DFT results

Task: estimate the r2SCAN result for LiBa2B5O10 (space group P21/m) (at 600 K).
Answer: lattice thermal conductivity (k_L) 1.3 W/m·K, κ_lat without phonon-isotope scattering 1.4 W/m·K, lattice thermal conductivity of a polycrystal with 100 nm grains 1.3 W/m·K, lattice thermal diffusivity (D_lat) 0.46 mm²/s, volumetric heat capacity at constant volume 2.92 MJ/(m³ K) and specific-heat-weighted anharmonic phonon linewidth in percent of frequency 5.4

Q: What does r2SCAN give for WSb2O6 (space group P21) (600 K)?
A: The lattice thermal conductivity (k_L) is 1.5 W/m·K, the κ_lat without phonon-isotope scattering is 1.5 W/m·K, the lattice thermal conductivity of a polycrystal with 100 nm grains is 1.4 W/m·K, the lattice thermal diffusivity (D_lat) is 0.57 mm²/s, the volumetric heat capacity at constant volume is 2.69 MJ/(m³ K) and the specific-heat-weighted anharmonic phonon linewidth in percent of frequency is 5.6.

Q: What does r2SCAN+rVV10 give for Sr2GaAlSe5 (space group Cmc21) (300 K)?
A: The lattice thermal conductivity along the a axis is 2.2 W/m·K, the lattice contribution to the b-axis thermal conductivity is 0.70 W/m·K and the c-axis phonon thermal conductivity k_ph is 0.93 W/m·K.

Task: estimate the r2SCAN result for Zn3BeO4 (space group I-42m) (300 K).
Answer: lattice thermal conductivity along the a axis 24 W/m·K, lattice contribution to the b-axis thermal conductivity 24 W/m·K and c-axis phonon thermal conductivity k_ph 22 W/m·K

Task: estimate the r2SCAN result for HfH2Te (space group R3m) (at 300 K).
Answer: lattice thermal conductivity along the a axis 7.3 W/m·K, lattice contribution to the b-axis thermal conductivity 7.3 W/m·K and c-axis phonon thermal conductivity k_ph 7.5 W/m·K

Q: What does r2SCAN+rVV10 give for ordered Rb0.5Li0.5CeS2 (space group Cmcm) (300 K)?
A: The lattice thermal conductivity (k_L) is 2.7 W/m·K, the κ_lat without phonon-isotope scattering is 2.7 W/m·K, the lattice thermal conductivity of a polycrystal with 100 nm grains is 1.8 W/m·K, the lattice thermal diffusivity (D_lat) is 1.8 mm²/s, the volumetric heat capacity at constant volume is 1.46 MJ/(m³ K) and the specific-heat-weighted anharmonic phonon linewidth in percent of frequency is 1.9.

Task: estimate the r2SCAN result for Mg2ZnMoN4 (space group I-42m) (600 K).
Answer: lattice thermal conductivity (k_L) 12 W/m·K, κ_lat without phonon-isotope scattering 13 W/m·K, lattice thermal conductivity of a polycrystal with 100 nm grains 7.4 W/m·K, lattice thermal diffusivity (D_lat) 4.1 mm²/s, volumetric heat capacity at constant volume 3.00 MJ/(m³ K) and specific-heat-weighted anharmonic phonon linewidth in percent of frequency 2.8

Task: estimate the r2SCAN result for Y(CN2)F (space group P21/m) (at 600 K).
Answer: lattice thermal conductivity (k_L) 3.2 W/m·K, κ_lat without phonon-isotope scattering 3.2 W/m·K, lattice thermal conductivity of a polycrystal with 100 nm grains 2.8 W/m·K, lattice thermal diffusivity (D_lat) 1.1 mm²/s, volumetric heat capacity at constant volume 2.92 MJ/(m³ K) and specific-heat-weighted anharmonic phonon linewidth in percent of frequency 5.3

Q: What does r2SCAN give for Eu(SeO3)Cl (space group Pnma) (300 K)?
A: The lattice thermal conductivity (k_L) is 1.2 W/m·K, the κ_lat without phonon-isotope scattering is 1.2 W/m·K, the lattice thermal conductivity of a polycrystal with 100 nm grains is 1.0 W/m·K, the lattice thermal diffusivity (D_lat) is 0.67 mm²/s, the volumetric heat capacity at constant volume is 1.76 MJ/(m³ K) and the specific-heat-weighted anharmonic phonon linewidth in percent of frequency is 6.0.

Q: What does r2SCAN+rVV10 give for Sc3In3HfSe8 (space group R-3m) (300 K)?
A: The lattice thermal conductivity (k_L) is 0.80 W/m·K, the κ_lat without phonon-isotope scattering is 0.81 W/m·K, the lattice thermal conductivity of a polycrystal with 100 nm grains is 0.71 W/m·K, the lattice thermal diffusivity (D_lat) is 0.53 mm²/s, the volumetric heat capacity at constant volume is 1.52 MJ/(m³ K) and the specific-heat-weighted anharmonic phonon linewidth in percent of frequency is 5.9.

Q: What does r2SCAN+U give for Mn2ZrSnO6 (space group R3) (600 K)?
A: The lattice thermal conductivity (k_L) is 3.6 W/m·K, the κ_lat without phonon-isotope scattering is 3.6 W/m·K, the lattice thermal conductivity of a polycrystal with 100 nm grains is 2.8 W/m·K, the lattice thermal diffusivity (D_lat) is 1.1 mm²/s, the volumetric heat capacity at constant volume is 3.23 MJ/(m³ K) and the specific-heat-weighted anharmonic phonon linewidth in percent of frequency is 5.5.

Q: What does r2SCAN+rVV10 give for MgPSeS2 (space group C2/m) (300 K)?
A: The lattice thermal conductivity along the a axis is 8.4 W/m·K, the lattice contribution to the b-axis thermal conductivity is 7.9 W/m·K and the c-axis phonon thermal conductivity k_ph is 2.3 W/m·K.

Q: What does r2SCAN give for SrLaCuS3 (space group Pnma) (600 K)?
A: The lattice thermal conductivity along the a axis is 1.2 W/m·K, the lattice contribution to the b-axis thermal conductivity is 1.4 W/m·K and the c-axis phonon thermal conductivity k_ph is 1.1 W/m·K.

Task: estimate the r2SCAN+U result for La2Co2O5 (space group Pnma) (at 300 K).
Answer: lattice thermal conductivity along the a axis 2.3 W/m·K, lattice contribution to the b-axis thermal conductivity 2.1 W/m·K and c-axis phonon thermal conductivity k_ph 2.7 W/m·K

Q: What does r2SCAN give for A15 V3Au (space group Pm-3n) (at 600 K) (remark: metallic, and in good metals electrons carry most of the heat; the lattice part leaves out scattering by electrons, so may be too high)?
A: The lattice thermal conductivity (k_L) is 13 W/m·K, the κ_lat without phonon-isotope scattering is 13 W/m·K, the lattice thermal conductivity of a polycrystal with 100 nm grains is 8.5 W/m·K, the lattice thermal diffusivity (D_lat) is 4.5 mm²/s, the volumetric heat capacity at constant volume is 2.79 MJ/(m³ K) and the specific-heat-weighted anharmonic phonon linewidth in percent of frequency is 0.56.

Q: What does r2SCAN+U+rVV10 give for Ra2MnCl6 (space group P21/c) (300 K)?
A: The lattice thermal conductivity (k_L) is 0.81 W/m·K, the κ_lat without phonon-isotope scattering is 0.81 W/m·K, the lattice thermal conductivity of a polycrystal with 100 nm grains is 0.63 W/m·K, the lattice thermal diffusivity (D_lat) is 0.59 mm²/s, the volumetric heat capacity at constant volume is 1.37 MJ/(m³ K) and the specific-heat-weighted anharmonic phonon linewidth in percent of frequency is 4.7.